Q: What does r²SCAN linear response, Monte Carlo give for KFeO2 (I-42d)?
A: The antiferromagnetic ordering temperature T_N from linear-response exchange parameters is 985 K.
As measured, KFeO2 (Pbca) has a Néel temperature of 983 K.

Task: estimate the r²SCAN linear response, Monte Carlo result for SrRu2O6 (strontium ruthenium oxide) (P-31m) (transition: Néel).
Answer: antiferromagnetic ordering temperature T_N from linear-response exchange parameters 357 K
Experimentally, it has a Néel temperature of 560 K.

Task: estimate the r²SCAN linear response, Monte Carlo result for OsSBr7 (P1) (transition: Néel).
Answer: antiferromagnetic ordering temperature T_N from linear-response exchange parameters 96 K

Q: What does r²SCAN linear response, Monte Carlo give for CaFe2O2Se2 (P21/c) (transition: Néel)?
A: The antiferromagnetic ordering temperature T_N from linear-response exchange parameters is 773 K.